First-principles data

Within r2SCAN+rVV10 and r2SCAN, As₂S₃O₁₂ in P2₁/c is found to have a strongest infrared line of 809 cm-1, a strongest infrared line's intensity of 2994 km/mol, a total infrared intensity of 12263 km/mol and a highest polar longitudinal frequency of 1397 cm-1.
Within r²SCAN, Y₁₁Nb₃O₂₄ in P1 is found to have a strongest infrared line of 365 cm-1, a strongest infrared line's intensity of 2998 km/mol, a total infrared intensity of 41376 km/mol and a highest polar longitudinal frequency of 789 cm-1.
Li₂Cr₂O₇·2H₂O in C2/c was studied in r²SCAN, where its strongest infrared line equals 3549 cm-1, its strongest infrared line's intensity equals 1696 km/mol, its total infrared intensity equals 11049 km/mol and its highest polar longitudinal frequency equals 3572 cm-1.
Within r²SCAN, Lu₆WO₁₂ in R-3 is found to have a strongest infrared line of 317 cm-1, a strongest infrared line's intensity of 6214 km/mol, a total infrared intensity of 18699 km/mol and a highest polar longitudinal frequency of 696 cm-1.
CdC2O4·3H2O in P-1 was studied in r2SCAN+rVV10 and r2SCAN, where its strongest infrared line equals 3253 cm-1, its strongest infrared line's intensity equals 3778 km/mol, its total infrared intensity equals 13029 km/mol and its highest polar longitudinal frequency equals 3674 cm-1.
Na₂C₃O₂ in C2/c was studied in r²SCAN, where its strongest infrared line equals 1576 cm-1, its strongest infrared line's intensity equals 968 km/mol, its total infrared intensity equals 2619 km/mol and its highest polar longitudinal frequency equals 2070 cm-1.
BaSmCuS₃ in Cmcm was studied in r²SCAN, where its strongest infrared line equals 181 cm-1, its strongest infrared line's intensity equals 768 km/mol, its total infrared intensity equals 2143 km/mol and its highest polar longitudinal frequency equals 317 cm-1.
Within r²SCAN, Ba₃La₄O₉ in R3 is found to have a strongest infrared line of 253 cm-1, a strongest infrared line's intensity of 3923 km/mol, a total infrared intensity of 14275 km/mol and a highest polar longitudinal frequency of 596 cm-1.
Bi₂RuO₅ in P2₁/c was studied in PBEsol+U, where its strongest infrared line equals 662 cm-1, its strongest infrared line's intensity equals 1256 km/mol, its total infrared intensity equals 9522 km/mol and its highest polar longitudinal frequency equals 707 cm-1.
double perovskite Lu₂NiMnO₆ was studied in r2SCAN+U and HSE06, where its strongest infrared line equals 471 cm-1, its strongest infrared line's intensity equals 1039 km/mol, its total infrared intensity equals 8172 km/mol and its highest polar longitudinal frequency equals 695 cm-1.
Ba₃Al₄O₉ in P-1 was studied in r²SCAN, where its strongest infrared line equals 765 cm-1, its strongest infrared line's intensity equals 1218 km/mol, its total infrared intensity equals 9663 km/mol and its highest polar longitudinal frequency equals 890 cm-1.
Within r²SCAN, NaMg₄V₃O₁₂ in I-42d is found to have a strongest infrared line of 789 cm-1, a strongest infrared line's intensity of 6006 km/mol, a total infrared intensity of 14489 km/mol and a highest polar longitudinal frequency of 937 cm-1.
Within r2SCAN+rVV10 and r2SCAN, GeAsTe3 in P-31m is found to have a strongest infrared line of 52 cm-1, a strongest infrared line's intensity of 875 km/mol, a total infrared intensity of 2295 km/mol and a highest polar longitudinal frequency of 235 cm-1.
Within r2SCAN+U and HSE06, La2TiVO6 in P21/c is found to have a strongest infrared line of 366 cm-1, a strongest infrared line's intensity of 1545 km/mol, a total infrared intensity of 11841 km/mol and a highest polar longitudinal frequency of 662 cm-1.
Within r²SCAN, CuPS₃ in C2/m is found to have a strongest infrared line of 463 cm-1, a strongest infrared line's intensity of 844 km/mol, a total infrared intensity of 1835 km/mol and a highest polar longitudinal frequency of 592 cm-1.
Within r²SCAN, MgZnS₂ in I-42d is found to have a strongest infrared line of 291 cm-1, a strongest infrared line's intensity of 289 km/mol, a total infrared intensity of 1318 km/mol and a highest polar longitudinal frequency of 408 cm-1.
Within r2SCAN and HSE06, LaAu2(SO4)4 in C2/m is found to have a strongest infrared line of 1120 cm-1, a strongest infrared line's intensity of 4347 km/mol, a total infrared intensity of 18310 km/mol and a highest polar longitudinal frequency of 1277 cm-1.
Zn₂Si₂As₃P in C2 was studied in r²SCAN, where its strongest infrared line equals 456 cm-1, its strongest infrared line's intensity equals 442 km/mol, its total infrared intensity equals 1863 km/mol and its highest polar longitudinal frequency equals 470 cm-1.
Within r2SCAN+rVV10 and r2SCAN, La₄Bi₂S₉ in Pnma is found to have a strongest infrared line of 177 cm-1, a strongest infrared line's intensity of 1270 km/mol, a total infrared intensity of 10023 km/mol and a highest polar longitudinal frequency of 327 cm-1.
K₂CaV₂O₇ in P-1 was studied in r²SCAN, where its strongest infrared line equals 769 cm-1, its strongest infrared line's intensity equals 1889 km/mol, its total infrared intensity equals 7949 km/mol and its highest polar longitudinal frequency equals 983 cm-1.
Within r2SCAN+rVV10 and r2SCAN, GeAs4Se8 in F-43m is found to have a strongest infrared line of 168 cm-1, a strongest infrared line's intensity of 1986 km/mol, a total infrared intensity of 5295 km/mol and a highest polar longitudinal frequency of 272 cm-1.
HfTiS₄ in C2/m was studied in r2SCAN+rVV10 and r2SCAN, where its strongest infrared line equals 129 cm-1, its strongest infrared line's intensity equals 1884 km/mol, its total infrared intensity equals 6361 km/mol and its highest polar longitudinal frequency equals 363 cm-1.
Cs₂RuO₄ in Pnma was studied in r2SCAN and HSE06, where its strongest infrared line equals 769 cm-1, its strongest infrared line's intensity equals 654 km/mol, its total infrared intensity equals 2479 km/mol and its highest polar longitudinal frequency equals 847 cm-1.
Within r²SCAN, LiNb3O8 in C2/c is found to have a strongest infrared line of 569 cm-1, a strongest infrared line's intensity of 3626 km/mol, a total infrared intensity of 20784 km/mol and a highest polar longitudinal frequency of 897 cm-1.
CuSb₆O₈(SO₄)₂ in P-1 was studied in r2SCAN+rVV10 and HSE06, where its strongest infrared line equals 1100 cm-1, its strongest infrared line's intensity equals 2420 km/mol, its total infrared intensity equals 21196 km/mol and its highest polar longitudinal frequency equals 1209 cm-1.
Within r²SCAN, CsPO2N2H4 in P43212 is found to have a strongest infrared line of 785 cm-1, a strongest infrared line's intensity of 567 km/mol, a total infrared intensity of 4601 km/mol and a highest polar longitudinal frequency of 3480 cm-1.
hexagonal CaAl₂O₄ was studied in r²SCAN, where its strongest infrared line equals 807 cm-1, its strongest infrared line's intensity equals 810 km/mol, its total infrared intensity equals 4413 km/mol and its highest polar longitudinal frequency equals 926 cm-1.
Within r2SCAN+rVV10 and r2SCAN, Cs₂GeSe₃ in C2/m is found to have a strongest infrared line of 258 cm-1, a strongest infrared line's intensity of 236 km/mol, a total infrared intensity of 673 km/mol and a highest polar longitudinal frequency of 330 cm-1.
Pr2Zr2O7 in Fd-3m was studied in r²SCAN, where its strongest infrared line equals 325 cm-1, its strongest infrared line's intensity equals 7543 km/mol, its total infrared intensity equals 13472 km/mol and its highest polar longitudinal frequency equals 662 cm-1.
Within r²SCAN, spinel CdIn₂O₄ in Fd-3m is found to have a strongest infrared line of 359 cm-1, a strongest infrared line's intensity of 3446 km/mol, a total infrared intensity of 4149 km/mol and a highest polar longitudinal frequency of 564 cm-1.
Ba₄Lu₆O₁₃ in Iba2 was studied in r²SCAN, where its strongest infrared line equals 267 cm-1, its strongest infrared line's intensity equals 1636 km/mol, its total infrared intensity equals 16805 km/mol and its highest polar longitudinal frequency equals 746 cm-1.
TmVO₄ in I4₁/amd was studied in r²SCAN, where its strongest infrared line equals 800 cm-1, its strongest infrared line's intensity equals 2808 km/mol, its total infrared intensity equals 5513 km/mol and its highest polar longitudinal frequency equals 976 cm-1.